Computed values

formula & symmetry & theory & remark & result \\
\hline
Zr-Bi compound Zr3Bi & P6_3/mmc & HSE & - & cell volume V 181.7 Å³; number of atoms in the cell 8; volume per atom 22.71 Å³ \\
Ba-Al compound BaAl & Imma & GGA-PBEsol & - & cell volume V 253.0 Å³; number of formula units Z 4 \\
BiInSe3 & Pnma & GGA-PBEsol & - & cell volume V (20 atoms) 539.6 Å³ \\
ZrMoC2 (zirconium molybdenum carbide) & P-6m2 & PET-OMat-S (machine-learned potential) & - & cell volume V (Z = 1) 45.59 Å³; volume per atom 11.40 Å³ \\
Cd-Ni compound CdNi2 & Pnma & HSE12s & doubtful: the cell isn't fully relaxed & cell volume V (Z = 4) 184.1 Å³ \\
cubic MnV2O4 & - & revPBE+D3 & D3 may have made this false & cell volume V 594.2 Å³; number of atoms in the cell 56 \\
ZnTaVO6 (zinc tantalum vanadium oxide) & Cm & r²SCAN & - & cell volume V 209.6 Å³; number of atoms in the cell 18 \\
Ti6SnSb2 (titanium tin antimonide) & P-62m & GGA-PBEsol & - & cell volume V 166.4 Å³; number of formula units Z 1 \\
Sn2SSe & Amm2 & rVV10 & - & cell volume V 214.5 Å³; number of formula units Z 2 \\
Cs-Pt-Ga compound CsPt3Ga4 & P4/mmm & r²SCAN & - & cell volume V 184.2 Å³; number of formula units Z 1 \\
ErRhIn & P-62m & LDA & - & cell volume V (9 atoms) 175.0 Å³; volume per atom 19.45 Å³ \\
Sn5Ge3Si2 & Imm2 & r²SCAN & - & cell volume V 562.2 Å³; number of formula units Z 2 \\